Calculated properties

* Pd$_3$Ag [P6$_3$/mmc, hexagonal]: GGA-PBEsol unit cell volume 120.4 Å³, number of atoms in the cell 8
* B1 caesium hydride: r²SCAN volume of the unit cell (Z = 4) 259.9 Å³
* Y$_2$Pd$_5$Si$_2$ [P4/mmm, tetragonal]: r²SCAN+rVV10 unit cell volume (Z = 1) 151.8 Å³, volume per atom 16.86 Å³
* FeNi4 [I4/m]: r²SCAN conventional cell volume (10 atoms) 107.8 Å³
* ordered ZnSe$_{0.75}$Te$_{0.25}$ [I-42m, tetragonal]: r²SCAN unit cell volume 385.8 Å³, number of atoms in the cell 16
* KOs$_2$In$_6$Sn$_3$ [P6/mmm, hexagonal]: r²SCAN volume of the unit cell (12 atoms) 299.4 Å³
* InGaAl2O6 [#8]: GGA-PBE volume of the conventional unit cell 225.3 Å³, number of formula units Z 2
* Cs$_2$CaMgAg$_2$S$_4$ [C222, orthorhombic]: GGA-PBEsol unit cell volume (Z = 2) 563.5 Å³, volume per atom 28.18 Å³
* K2MnF6 [P63mc]: PBE+U cell volume (Z = 2) 281.2 Å³
* LaScCu2O4 [#164]: HSE volume of the unit cell 124.5 Å³, number of formula units Z 1, volume per atom 15.57 Å³
* KBaEuWO6 [F-43m]: r²SCAN unit cell volume (Z = 4) 597.6 Å³
* ZnBeTe2 [I-42d]: r²SCAN+rVV10 conventional cell volume 401.1 Å³, number of atoms in the cell 16
* Li$_5$Ni$_5$Sn$_2$O$_{12}$ [C2, monoclinic]: r²SCAN+U cell volume (48 atoms) 446.9 Å³
* Cs$_2$TeBr$_3$I$_3$ [R3m, rhombohedral]: SevenNet-l3i5 (machine-learned potential) conventional cell volume (hexagonal axes) 1242 Å³, number of formula units Z 3
* TlPbI3 [Cmcm]: r²SCAN0 unit-cell volume 843.0 Å³, number of atoms in the cell 20
* TiRu6P4 [P-6m2]: GGA-PBEsol unit cell volume (Z = 1) 145.8 Å³